First-principles data

At the r2SCAN+rVV10 with HSE06 band edges level, the orthorhombic NaAlF4 (010)/olivine-type Ca2GeO4 (010) heterojunction shows a valence band discontinuity ΔEv (positive if higher in NaAlF4) of -2.56 eV and a conduction band discontinuity ΔEc (positive if higher in NaAlF4) of 1.28 eV.
According to r2SCAN+rVV10 with HSE06 band edges, the cubic Y2O3 (110)/rhombohedral InSe (0001) heterojunction has a valence band discontinuity ΔEv (positive if higher in Y2O3) of -0.63 eV and a conduction band discontinuity ΔEc (positive if higher in Y2O3) of 3.92 eV.
At the r2SCAN+rVV10 with HSE06 band edges level, the rhombohedral BiAlO3 (11-20)/cubic SrTiO3 (110) heterojunction shows a valence band discontinuity ΔEv (positive if higher in BiAlO3) of -0.03 eV.
At the r2SCAN+rVV10 with HSE06 band edges level, P21/c NdSe2(100) on Amm2 BaTiO3(100) (remark: 4f levels left out) shows a valence band discontinuity ΔEv (positive if higher in NdSe2) of 1.38 eV and a conduction band discontinuity ΔEc (positive if higher in NdSe2) of -1.69 eV.
At the r2SCAN+rVV10 with HSE06 band edges level, Pnma Sb2S3(100) on I-4 ZnAl2Se4(100) shows a valence band discontinuity ΔEv (positive if higher in Sb2S3) of 0.601 eV and a conduction band discontinuity ΔEc (positive if higher in Sb2S3) of -0.843 eV.
According to r2SCAN+rVV10 with HSE06 band edges, P63/mmc MoSe2(0001) on Fd-3m ZnGa2O4(111) has a valence band discontinuity ΔEv (positive if higher in MoSe2) of 0.27 eV and a conduction band discontinuity ΔEc (positive if higher in MoSe2) of -2.75 eV.
According to r2SCAN+rVV10 with HSE06 band edges, the orthorhombic SrH2 (001)/TiO2 (110) (P42/mnm) heterojunction has a valence band discontinuity ΔEv (positive if higher in SrH2) of 1.20 eV and a conduction band discontinuity ΔEc (positive if higher in SrH2) of 2.03 eV.
According to r2SCAN+rVV10 with HSE06 band edges, Fm-3m PbS(110) on P2/c InTaO4(110) has a valence band discontinuity ΔEv (positive if higher in PbS) of 3.17 eV.
According to r2SCAN+rVV10 with HSE06 band edges, the cubic KCl (110)/half-Heusler TmNiSb (110) heterojunction, fit 2 (remark: 4f levels left out) has a valence band discontinuity ΔEv (positive if higher in KCl) of -5.63 eV and a conduction band discontinuity ΔEc (positive if higher in KCl) of 0.582 eV.
At the r2SCAN+rVV10 with HSE06 band edges level, R-3m RbErO2(0001) on Imma Ca3GeO(110) (remark: 4f levels left out) shows a valence band discontinuity ΔEv (positive if higher in RbErO2) of -0.69 eV and a conduction band discontinuity ΔEc (positive if higher in RbErO2) of 3.79 eV.
According to r2SCAN+rVV10 with HSE06 band edges, the rhombohedral GaF3 (10-14)/cubic KTaO3 (110) heterojunction has a valence band discontinuity ΔEv (positive if higher in GaF3) of -3.35 eV and a conduction band discontinuity ΔEc (positive if higher in GaF3) of 0.981 eV.
According to r2SCAN+rVV10 with HSE06 band edges, Cm ScAl3N4(010) [wurtzite (11-20)] on Pm-3m BaSnO3(110) has a valence band discontinuity ΔEv (positive if higher in ScAl3N4) of 1.52 eV and a conduction band discontinuity ΔEc (positive if higher in ScAl3N4) of 3.97 eV.